DFT results

Electron self-trapping in Ga1 La3 O6 [Cmc2₁, No. 36] was studied in DFT-r2SCAN, where its trapping energy equals 0.50 eV, its level below conduction band equals 2.22 eV and its distortion energy equals 1.72 eV.
Within r²SCAN+U shifted to the HSE06 gap, MgVSiO5 [Cc] is found to have a refractive index at 589 nm (nearly perpendicular to the bc plane) of 1.88, a refractive index at 589 nm (along b) of 1.90 and a refractive index at 589 nm (at 7° from c) of 2.10.
Ba2GaRuO6 [Fm-3m] was studied in DFT-r2SCAN, where its gap slope with pressure equals -6.3 meV/GPa, its calculated gap slope with log volume equals 1.06 eV, its calculated least direct gap slope with log volume equals 0.77 eV, its log moment slope with log volume equals 0.16 and its hydrostatic bulk modulus equals 167 GPa.
Within DFT-r2SCAN, B1 Co1 Cr1 [Pnma, No. 62] is found to have an electrons per atom (filled shells, Cr 3d) of 5.0, a band centre from the Fermi level (filled shells, Cr 3d) of -2.30 eV, an electrons per atom (filled shells, Co 3d) of 7.8, a band centre from the Fermi level (filled shells, Co 3d) of -2.31 eV, an electrons per atom (filled shells, B 2p) of 2.7 and a band centre from the Fermi level (filled shells, B 2p) of -4.02 eV.
N8 Sb3 Sc9 [P3̄m1, No. 164] was studied in DFT-r2SCAN, where its volume equals 14.2 Å³/atom.
Within DFT-r2SCAN, Ge1 K2 O2 S1 [C2/m, No. 12] is found to have an energy above hull of 35 meV/atom, a cohesive energy of 4.01 eV/atom and a density of 2.76 g/cm³.
Ir2 La3 Zn9 [Immm, No. 71] was studied in DFT-r2SCAN, where its states at Fermi level with spin-orbit coupling equals 0.56 per eV per atom and its cohesive energy with spin-orbit coupling equals 3.10 eV/atom.
Within DFT-r2SCAN, dicobalt phosphide (Co₂P) [Pm, No. 6] is found to have a resistivity times mean free path along worst axis of 189 ×10⁻¹⁶ Ω m².
chalcopyrite cadmium tin phosphide was studied in DFT-r2SCAN, where its density equals 4.77 g/cm³, its energy above competing phases equals -26 meV/atom and its cohesive energy equals 2.95 eV/atom. Experiment gives CdSnP2 (I-42d) a density of 4.85 g/cm³ (chalcopyrite, 298 K, X-ray).
Cu1 O10 P2 Ti2 [P2₁/c, No. 14] was studied in DFT-r2SCAN, where its mean Bader basin volume (Cu) equals 9.9 Å³, its mean Bader basin volume (Ti) equals 7.2 Å³, its mean Bader basin volume (P) equals 2.7 Å³ and its mean Bader basin volume (O) equals 14.6 Å³.
Within r²SCAN+rVV10, the 119Sn Mössbauer spectrum of Ba2BiSnTe5 [Cmc21] is found to have an isomer shift against CaSnO3 or SnO2 (Sn) of 2.72 mm/s, a quadrupole splitting (Sn) of 0.77 mm/s, a field gradient Vzz (Sn) of -8.18 ×10²¹ V/m² and a field gradient's asymmetry (Sn) of 0.93.
Ca4 Pt1 Rh1 [C2/c, No. 15] was studied in DFT-r2SCAN, where its electrons per atom (filled shells, Rh 4d) equals 9.0, its band centre from the Fermi level (filled shells, Rh 4d) equals -1.81 eV, its electrons per atom (filled shells, Pt 5d) equals 9.6 and its band centre from the Fermi level (filled shells, Pt 5d) equals -2.96 eV.
Within DFT-r2SCAN, In1 Pd3 Zr8 [P4/mmm, No. 123] (remark: metallic, and in good metals electrons carry most of the heat) is found to have a bulk over shear modulus of 2.79, a longitudinal sound speed of 4.78 km/s, a transverse sound speed of 2.35 km/s, a mean sound speed of 2.64 km/s, a Debye temperature of 286 K and a minimum lattice thermal conductivity of 0.70 W/(m K).
Within DFT-HSE06, Au2 Ge1 S2 Se2 Sr1 [C2, No. 5] is found to have a calculated band gap of 1.45 eV.
Si on the Li site (SiLi) in Li1 N3 Si2 [Cmc2₁, No. 36] was studied in r²SCAN with HSE06 band edges, where its zero phonon line (electron capture at charge +2) equals 3.68 eV, its relaxation energy (electron capture at charge +2) equals 1.21 eV, its mean phonon energy (electron capture at charge +2) equals 67 meV, its lower bound on the Huang Rhys factor (electron capture at charge +2) equals 18.0, its classical barrier to nonradiative capture (electron capture at charge +2) equals 1.26 eV and its emission peak if radiative (electron capture at charge +2) equals 2.47 eV.
Within DFT-r2SCAN, La1 P1 Pt1 [P6₃/mmc, No. 194] is found to have a states at the Fermi level per eV per atom of its element (La 5d) of 0.46, a states at the Fermi level per eV per atom of its element (La 4f) of 0.041, a states at the Fermi level per eV per atom of its element (Pt 5d) of 0.074 and a states at the Fermi level per eV per atom of its element (P 3p) of 0.11.
Within HISS, manganese molybdate (MnMoO₄) [C2/c, No. 15] (remark: not the ground state) is found to have a net magnetic moment of 0.83 μB/atom.
K1 Np2 Te6 Tl3 [C2/m, No. 12] was studied in r²SCAN+rVV10, where its electrons per atom (filled shells, Np 5f) equals 4.1, its band centre from the Fermi level (filled shells, Np 5f) equals -0.86 eV, its electrons per atom (filled shells, Te 5s) equals 1.7, its band centre from the Fermi level (filled shells, Te 5s) equals -10.48 eV, its electrons per atom (filled shells, Te 5p) equals 4.4 and its band centre from the Fermi level (filled shells, Te 5p) equals -1.93 eV.
Within r²SCAN + SOC, HoBi [Fm-3m] (remark: The undoped crystal's own electrons and holes change the coefficient by 10 μV/K or more up to 10²¹ per cm³ at 300 K, up to 10²¹ at 600 K and up to 10²¹ at 900 K, and the second set's often at heavier doping and lower temperature too. Those values, of which some even have their sign reversed, hang on the overlap, and on giving electrons and holes the same relaxation time. r2SCAN can close a real gap. In the DFT code and without spin-orbit coupling, HSE06 gives these bands no gap) is found to have a undoped Seebeck coefficient (300 K) of -6 μV/K, a undoped Seebeck coefficient (600 K) of -12 μV/K and a undoped Seebeck coefficient (900 K) of -17 μV/K.
Within r²SCAN with HSE06 band edges, Ge vacancy in ternary skutterudite Ge3Ir2S3 [R-3] (site 18f at 0.02 0.18 0.34) is found to have an emission width at 300 K (electron capture at charge -1) of 0.20 eV.
Ta3 W1 [P4/mmm, No. 123] was studied in DFT-r2SCAN, where its rms displacement at 298 K (Ta, c) equals 0.068 Å, its rms displacement at 298 K (Ta, perpendicular to c) equals 0.068 Å, its rms displacement at 298 K (W, c) equals 0.065 Å and its rms displacement at 298 K (W, perpendicular to c) equals 0.067 Å.
Ca5 O6 Sr1 [C2/m, No. 12] was studied in PBE0, where its electronic permittivity equals 3.34, its lowest optical vibration at Γ equals 152 cm⁻¹ and its highest vibration at Γ, with the longitudinal shift equals 557 cm⁻¹.
Within DFT-r2SCAN, Ca1 Cu1 Ga4 [Cmcm, No. 63] is found to have a states at the Fermi level per eV per atom of its element (Ca 3d) of 0.23, a states at the Fermi level per eV per atom of its element (Cu 3d) of 0.070, a states at the Fermi level per eV per atom of its element (Ga 4s) of 0.071 and a states at the Fermi level per eV per atom of its element (Ga 4p) of 0.20.
Within r²SCAN+rVV10, the (1 0 5) facet of As2 Ba3 Cu4 Mn2 Te4 [I4/mmm, No. 139] is found to have a surface energy of 0.63 J/m2.